Computed values

Q: What does PBEsol give for beta-NbH?
A: The minimum optical phonon frequency ω_min at the Γ point (imaginary modes negative) is 151.8 cm^-1, the average linear thermal expansion coefficient at room temperature is 4.823 ppm/°C, the Grüneisen γ(300 K) is 1.316, the heat capacity at room temperature under constant pressure is 26.08 J/(mol K) and the entropy at 298.15 K is 32.12 J/(mol K).

Q: What does r²SCAN give for InAl₂P₂Sb (Cm, monoclinic)?
A: The minimum optical phonon frequency ω_min at the Γ point (imaginary modes negative) is 71.99 cm^-1, the average linear thermal expansion coefficient at room temperature is 3.970 ppm/°C, the Grüneisen γ(300 K) is 0.571, the heat capacity at room temperature under constant pressure is 131.94 J/(mol K) and the entropy at 298.15 K is 169.74 J/(mol K).

Task: estimate the PBEsol result for AuInS₂ (R-3m, rhombohedral).
Answer: minimum optical phonon frequency ω_min at the Γ point (imaginary modes negative) 63.90 cm^-1, average linear thermal expansion coefficient at room temperature 3.908 ppm/°C, basal-plane linear expansion coefficient α⊥ at room temperature 3.243 ppm/°C, linear thermal expansion coefficient parallel to the c axis at room temperature 5.236 ppm/°C, Grüneisen γ(300 K) 0.400 and heat capacity at room temperature under constant pressure 91.52 J/(mol K)

Q: What does PET-OMAD-S (machine-learned potential) give for Ti3Al (Pmmn)?
A: The minimum optical phonon frequency ω_min at the Γ point (imaginary modes negative) is 113.7 cm^-1, the average linear thermal expansion coefficient at room temperature is 8.699 ppm/°C, the Grüneisen γ(300 K) is 1.254, the heat capacity at room temperature under constant pressure is 91.32 J/(mol K) and the entropy at 298.15 K is 103.96 J/(mol K).
In experiments on Ti3Al (D0_19, P63/mmc), the linear thermal expansion coefficient is 12 10⁻⁶/K.

Q: What does PBEsol give for ScAgSe₂ (P-42₁m, tetragonal)?
A: The minimum optical phonon frequency ω_min at the Γ point (imaginary modes negative) is 49.60 cm^-1, the average linear thermal expansion coefficient at room temperature is 14.38 ppm/°C, the basal-plane linear expansion coefficient α⊥ at room temperature is 29.61 ppm/°C, the linear thermal expansion coefficient parallel to the c axis at room temperature is -16.09 ppm/°C, the Grüneisen γ(300 K) is 1.547 and the heat capacity at room temperature under constant pressure is 97.56 J/(mol K).

Task: estimate the PBEsol result for CaAu2In (Fm-3m).
Answer: minimum optical phonon frequency ω_min at the Γ point (imaginary modes negative) 57.05 cm^-1, average linear thermal expansion coefficient at room temperature 24.60 ppm/°C, Grüneisen γ(300 K) 2.878, heat capacity at room temperature under constant pressure 104.60 J/(mol K) and entropy at 298.15 K 203.64 J/(mol K)

Q: What does PBEsol give for Cu₂P (Fm-3m, cubic)?
A: The minimum optical phonon frequency ω_min at the Γ point (imaginary modes negative) is 158.4 cm^-1, the average linear thermal expansion coefficient at room temperature is 14.27 ppm/°C, the Grüneisen γ(300 K) is 2.039, the heat capacity at room temperature under constant pressure is 71.67 J/(mol K) and the entropy at 298.15 K is 95.04 J/(mol K).

Task: estimate the PET-OMAD-S (machine-learned potential) result for CuAl₅ (C2/m, monoclinic).
Answer: minimum optical phonon frequency ω_min at the Γ point (imaginary modes negative) 100.6 cm^-1, average linear thermal expansion coefficient at room temperature 27.07 ppm/°C, Grüneisen γ(300 K) 3.030, heat capacity at room temperature under constant pressure 147.66 J/(mol K) and entropy at 298.15 K 181.08 J/(mol K)